Computed values

[r2SCAN] orthorhombic YCu₂ (Imma): volume of the conventional unit cell = 211.6 Å³, number of formula units Z = 4
[r²SCAN+U] SrMoSiO5 (C2/c): volume of the conventional unit cell = 410.9 Å³, number of atoms in the cell = 32
[HSE06] trigonal Al₃Ru₂ (P-3m1): volume of the conventional unit cell (5 atoms) = 75.63 Å³, volume per atom = 15.13 Å³
[PET-OMat-S (machine-learned potential)] trigonal In₂HfN₃ (P-3m1): volume of the conventional unit cell = 80.88 Å³, number of atoms in the cell = 6, volume per atom = 13.48 Å³
[r²SCAN+U] double perovskite Ba₂CoReO₆: volume of the conventional unit cell = 530.4 Å³, number of atoms in the cell = 40, volume per atom = 13.26 Å³
[r2SCAN] tetragonal RhAl₂ (I4/mmm): volume of the conventional unit cell = 83.76 Å³, number of formula units Z = 2, volume per atom = 13.96 Å³
[PET-MAD-S 1.6 (machine-learned potential)] cubic KLi (Pm-3m): volume of the conventional unit cell = 91.81 Å³, number of formula units Z = 1
[HSE06] cubic lutetium polonide (LuPo) (Fm-3m): volume of the conventional unit cell (8 atoms) = 242.4 Å³